First-principles data

## NiGa3 in Cmcm, no. 63
DFT (r2SCAN) results
unscreened plasma energy of free electrons: 5.91 eV
least unscreened plasma energy over polarisations: 5.42 eV
lowest plasmon: 15.03 eV
plasmonic quality −ε1/ε2 at 633 nm: 0.19
sunlight absorbed by an opaque piece: 33 %
daylight through a 10 nm film: 12 %

## rocksalt TiC in Fm-3m, no. 225, (100) surface
DFT (PBEsol) results
surface energy: 1.9 J/m2
observed: TiC (Fm-3m): mean surface energy = 1.19 J/m² (polycrystal)

## K2TlRh3F12 in R-3m, no. 166
DFT (r2SCAN) results
mean Bader charge (K): 0.93 e
mean Bader charge (Tl): 0.90 e
mean Bader charge (Rh): 1.69 e
mean Bader charge (F): -0.65 e

## LaCuO3 in R-3c
DFT (r2SCAN) results
calculated least direct gap: 0.90 eV

## MnSbSe4 in C2/m, no. 12
r2SCAN+rVV10 results
energy of formation: -0.4 eV/atom

## CuMn2Se2S2 in F-43m, no. 216
DFT (r2SCAN) results
magnetisation: 0.62 T
spin polarisation at Fermi level: 99 %

## I4/mmm In(001) on P6222 CrSi2(10-10)
r2SCAN+rVV10 results
shortest distance across: 2.69 Å

## Tl3Tm3US8 in R-3m, no. 166
r2SCAN+rVV10 results
energy of formation: -1.7 eV/atom

## La3Ni2B2N3 in I4/mmm, no. 139
DFT (r2SCAN) results
states at the Fermi level: 0.35 per eV per atom

## Zr3TiSb4 in R3
DFT (r2SCAN) results
bulk modulus: 109 GPa

## LiBa3RuIrO9 in P63mc, no. 186, (11-20) surface
DFT (r2SCAN) results
surface energy: 0.8 J/m2

## Sr4HfO6 in R-3c, no. 167, (10-11) surface
DFT (r2SCAN) results
surface energy: 1.0 J/m2

## AgZnCrF6 in P-31c, at 300 K
r2SCAN+U results
frequency below which heat is carried in 100 nm grains (50%): 53 cm-1
frequency below which heat is carried in 100 nm grains (90%): 211 cm-1

## TlB3O5 in C2/c, no. 15
DFT (r2SCAN) results
energy above hull: 0.0 meV/atom
cohesive energy: 6.21 eV/atom
density: 5.37 g/cm³
formation energy with spin-orbit coupling: -2.316 eV/atom

## Hf4CuP in P4/mcc, (100) surface, ending in half a plane of Cu over Hf
DFT (r2SCAN) results
surface energy: 2.2 J/m2

## Pt5CuSi in P4/mmm, no. 123
DFT (r2SCAN) results
states at Fermi level with spin-orbit coupling: 0.69 per eV per atom
cohesive energy with spin-orbit coupling: 5.24 eV/atom

## SrGe3Se4 in Pm, no. 6
r2SCAN+rVV10 and r2SCAN results
electron Frohlich coupling: 0.779
electron polaron binding: 14 meV
electron polaron mass: 0.35 m_e
hole Frohlich coupling: 0.872
hole polaron binding: 16 meV
hole polaron mass: 0.46 m_e

## Cs2SrCdI6 in R3, (3-2-12) surface
r2SCAN+rVV10 results
surface energy: 0.2 J/m2

## Ta3Mo5 in Immm, no. 71, (001) surface, TaMo termination above TaMo and Mo
DFT (r2SCAN) results
work function: 4.7 eV

## La3ZnGe3 in Imm2, no. 44
DFT (r2SCAN) results
electrons per atom (filled shells, La 5d): 2.2
band centre from the Fermi level (filled shells, La 5d): -1.84 eV
electrons per atom (filled shells, La 4f): 0.1
band centre from the Fermi level (filled shells, La 4f): -1.61 eV
electrons per atom (filled shells, Zn 3d): 9.9
band centre from the Fermi level (filled shells, Zn 3d): -7.52 eV

## Ta2AlB in P63/mmc, no. 194
PET-OMat-S (machine-learned potential) results
volume: 15 Å³/atom

## Sr2FeAsO6 in Fm-3m, no. 225
r2SCAN+U results
bulk over shear modulus: 1.58
longitudinal sound speed: 7.47 km/s
transverse sound speed: 4.37 km/s
mean sound speed: 4.85 km/s
Debye temperature: 641 K
minimum lattice thermal conductivity: 1.8 W/(m K)

## MoCr3Ga2C2 in P3m1, no. 156
DFT (r2SCAN) results
net moment: 0.2 μB/atom

## Li3PrP2 in P-3m1, no. 164
DFT (r2SCAN) results
mean Bader charge (Li): 0.86 e
mean Bader charge (Pr): 1.72 e
mean Bader charge (P): -2.15 e

## Y7Bi3O10Cl10 in Pm, no. 6
DFT (r2SCAN) results
calculated least direct gap: 4.31 eV

## CoB in Pnma
AM05 results
energy of formation: -0.5 eV/atom

## Y8Ni2Ru in C2/m, no. 12
DFT (r2SCAN) results
field gradient Vzz (Ni): -3.23 ×10²¹ V/m²
field gradient's asymmetry (Ni): 0.53
quadrupole coupling size (Ni): 12.7 MHz
highest NQR line (Ni): 6.62 MHz
field gradient Vzz (Ru): -3.04 ×10²¹ V/m²
field gradient's asymmetry (Ru): 0.86

## Ba3Lu2O6 in I4/mmm
DFT (r2SCAN) results
bulk modulus: 97 GPa

## AlHf2NbO8 in I-4m2, no. 119
SevenNet-l3i5 (machine-learned potential) results
lowest optical phonon at the zone centre (negative if imaginary): 23.37 cm⁻¹

## Li4Y3PaSe8 in R-3m, no. 166
DFT (r2SCAN) results
energy of formation: -1.8 eV/atom

## V7Au in Pm-3, no. 200
DFT (r2SCAN) results
field gradient Vzz (Au): 0.00 ×10²¹ V/m²

## AuInSn in R-3m, no. 166
DFT (r2SCAN) results
lowest optical phonon at the zone centre (negative if imaginary): 33.10 cm⁻¹